First-principles data

r2SCAN+rVV10 shifted to the HSE06 gap predicts that C₄H₁₂N₂O₁₀Se₂V₂ [P2₁/c] has a long-wavelength limit of the optical refractive index n_∞ of 1.92, an ε_inf of 3.70, a 589 nm refractive index of 1.97, a static electronic birefringence of 0.219, an optical birefringence at 589 nm of 0.242 and a V_d of 24.
HSE predicts that Mg₂SnSiAs₄ [I4̄] has a theoretical bandgap energy of 1.84 eV.
r²SCAN gives Sc₃RhPdGa₃Ge [P6̄] a colour parameter L* of 77, a redness (a*) of 2, a CIE b* of 3 and a chroma in the CIE L*a*b* colour space of 3.
r2SCAN with HSE06 band edges gives HfW₂ on top of Ge (111) (remark: this method failed its lab check) an n-type barrier height of 0.55 eV and a p-type barrier height of 0.10 eV.
r²SCAN gives V₆Ni₇ [R3̄m] a V 3d contribution to N(E_F) in states per eV per V atom of 1.19 and a Ni 3d contribution to N(E_F) in states per eV per Ni atom of 0.58.
r²SCAN predicts that Sr₄Al₆CrO₁₆ [I4̄m2] has an average Bader charge of Sr of 1.68 e, an average Bader charge of Al of 2.57 e, an average Bader charge of Cr of 2.18 e and an average Bader charge of O of -1.52 e.
HSE gives SrAgO2 [P4/mmm] a D(E) averaged from about 0.4 eV below to about 0.4 eV above E_F of 0.127 states/eV per atom.
r²SCAN predicts that Hf₄InAlC₂ [P6̄m2] has a g(E_F) of 0.25 per eV per atom.
r²SCAN gives the (100) surface of HoTl3 [Pm-3m] (ending in half a plane of Tl over HoTl) a surface formation energy of 0.77 J/m2.
r²SCAN predicts that La₂Co₃NiSi₄ [P4̄m2] has a (ρλ)_max (worst transport axis) of 20.5 ×10⁻¹⁶ Ω m².
r²SCAN gives Y₂IrPt₃Ge₄ [P4̄m2] a bare intraband plasma frequency ħω_p of 4.52 eV, an energy of the lowest plasmon mode of 17.32 eV, a quasi-static Q_LSPR (−ε_1/ε_2) at 633 nm of 0.24, a percentage of solar radiation absorbed by an opaque slab of 45 %, a VLT (10 nm film) of 31 % and a width of the photon-energy range with hyperbolic dispersion of 0.00 eV.
r²SCAN gives Rb₂TiCl₄Br₂ [I4/mmm] (remark: doubtful) a direction-averaged hole mass m_h (harmonic mean) of 1.373 m_e.
r2SCAN+U gives Rb₂BaCr₃F₁₂ [R3̄m] a site-projected magnetic moment of Cr of 2.66 μ_B.
r²SCAN gives HfRhPdPt [Pmmm] a mean Bader atomic volume of hafnium of 11.8 Å3, a mean Bader atomic volume of rhodium of 16.2 Å3, a mean Bader atomic volume of palladium of 15.7 Å3 and a mean Bader atomic volume of platinum of 18.6 Å3.
r2SCAN+rVV10 gives KLi2Np3S8 [R3m] an effective DOS N_v (T = 300 K) of 4.8e+20 per cm³, a splitting between the top valence band and the next same-spin band of 0.00 eV and an energy distance to the opposite-spin VBM of 0.57 eV.
r²SCAN predicts that Co₂Pt₃Ni [P4/mmm] has an a of 2.683 Å and a unit cell dimension c of 22.10 Å.
rVV10 predicts that F [R3̄m] (at 2 gigapascals) has a minimum optical phonon frequency ω_min at the Γ point (imaginary modes negative) of 64.66 cm-1.
r2SCAN+U predicts that CsMnPuCl₆ [P312] has a nearest-neighbour Mn–Cl distance of 2.56 Å, a nearest-neighbour Pu–Cl distance of 2.74 Å and a nearest-neighbour Cs–Cl distance of 3.50 Å.
DFT-LDA predicts that Ir₂GaGe [Pmc2₁] ((1,1) superlattice) (remark: doubtful: it includes the strain energy of another functional's geometry) has a formation energy of -0.30 eV per atom.
r²SCAN predicts that Y₃RhIr₂Sn₃ [P6̄2m] has a mean Bader atomic volume of yttrium of 14.7 Å3, a mean Bader atomic volume of rhodium of 21.4 Å3, a mean Bader atomic volume of iridium of 27.8 Å3 and a mean Bader atomic volume of tin of 22.5 Å3.
r²SCAN gives Cu₃CrSe₄ [P4̄3m] a largest phonon frequency in the Brillouin zone of 328 cm-1, a first moment of the normalized phonon density of states of 163 cm-1, a Debye temperature from the mean phonon frequency of 313 K, a maximum phonon gap of 103 cm-1, a zero-point energy of 30.3 meV atom⁻¹ and a specific heat at constant volume at 298 K of 0.336 kJ/(kg K).
r2SCAN+rVV10 with HSE06 band edges gives the point defect V_Zn in AgCuZnSiTe₄ [I4̄] (under the most favorable growth conditions for the defect) (remark: further charges may be stable) a defect formation energy ΔH_D,q (q = -1, E_F = E_V) of 1.02 eV and a defect formation energy ΔH_D,q (q = -2, E_F = E_V) of 1.17 eV.
r2SCAN+rVV10 shifted to the HSE06 gap gives Cu₃NbTe₃Se [R3m] an ordinary-ray index of refraction at a wavelength of 589 nm of 3.77 and a refractive index at 589 nm for light polarized along c of 3.60.
r2SCAN+rVV10 predicts that a K₅Ti₆Te₁₂(001) slab [C2/m] has a WF of 1.32 eV.